DFT results

[r²SCAN] SnIn11 (P6/mmm): permittivity at 633 nm (ε1) = -43, permittivity at 633 nm (ε2) = 16
[r²SCAN] ErLi3Sb2 (P-3m1): interband ε2 (0.5 eV) = 0.06, interband ε2 (0.75 eV) = 0.01, interband ε2 (1 eV) = 0.00, interband ε2 (1.25 eV) = 2.2, interband ε2 (1.5 eV) = 5.8, interband ε2 (2 eV) = 16
[r²SCAN] RhRuLaH2 (C2/c): bulk modulus = 129 GPa
[r²SCAN+rVV10 with HSE06 band edges] Fm-3m NiSi2(111) on top of C2/c Bi2Ti4O11(20-1) (remark: this method failed a lab check: a barrier's change between two metals on one substrate): electron barrier = 0.55 eV, hole barrier = 3.01 eV
[r²SCAN] ZnIrMo (P4mm): shear modulus = 124 GPa, Young's modulus = 312 GPa, Poisson ratio = 0.26, density = 13.6 g/cm³, hydrostatic bulk modulus = 209 GPa, universal anisotropy index = 0.68
[r²SCAN] Nb8SrO14 (Pbam), at T = 300 K: frequency below which heat is carried in 100 nm grains (50%) = 90 cm-1, frequency below which heat is carried in 100 nm grains (90%) = 258 cm-1
[r²SCAN] Fe2Ni2Ir (C2/m): elastic constant (C46) = -2.5 GPa
[r²SCAN] Pt4RhNb (C2/m): calculated band gap = 0.00 eV
[r²SCAN] Ca2Cu3Al5 (Ibam): resistivity times mean free path along worst axis = 16.3 ×10⁻¹⁶ Ω m²
[r²SCAN] FeSiP6 (C2/m): nearest neighbours (Fe–P) = 2.20 Å, nearest neighbours (P–P) = 2.20 Å, nearest neighbours (Si–P) = 2.35 Å
[HSE06] Sn2O9P2 (C2/m): lattice thermal conductivity along a at 300 K by the Boltzmann equation in HSE06 = 2.66 W/(m K), lattice thermal conductivity along b at 300 K by the Boltzmann equation in HSE06 = 5.18 W/(m K), lattice thermal conductivity along c at 300 K by the Boltzmann equation in HSE06 = 2.23 W/(m K), free path beyond which half of the heat is carried at 300 K by the Boltzmann equation in HSE06 = 17.7 nm, mean lattice thermal conductivity with one isotope of each element at 300 K by the Boltzmann equation in HSE06 = 3.39 W/(m K), share of the heat-carrying phonons' scattering that is by four-phonon collisions at 300 K by the Boltzmann equation in HSE06 = 32.1 %
[r²SCAN] Au3La2Sb (Fmmm): plasma frequency = 2.44 eV, rms Fermi velocity = 4.02 ×10⁵ m/s, resistivity times mean free path = 37.0 ×10⁻¹⁶ Ω m², lowest plasma frequency = 2.40 eV, highest plasma frequency = 2.46 eV, resistivity times mean free path along best axis = 33.6 ×10⁻¹⁶ Ω m²
[r²SCAN] TiSmGe (I4/mmm): bulk modulus = 86 GPa
[r²SCAN] Zn9Zr2La (R-3m): log moment slope with log volume = 0.45, hydrostatic bulk modulus = 96.8 GPa
[r²SCAN] chalcopyrite AgAlS2 (I-42d), at 300 K: lattice thermal conductivity (a) = 1.3 W/(m K), lattice thermal conductivity (b) = 1.3 W/(m K), lattice thermal conductivity (c) = 1.1 W/(m K)
[r²SCAN] BiPtPd (C2/m): plasma frequency = 4.77 eV, rms Fermi velocity = 6.35 ×10⁵ m/s, resistivity times mean free path = 14.4 ×10⁻¹⁶ Ω m², lowest plasma frequency = 3.85 eV, highest plasma frequency = 5.40 eV, resistivity times mean free path along best axis = 11.5 ×10⁻¹⁶ Ω m²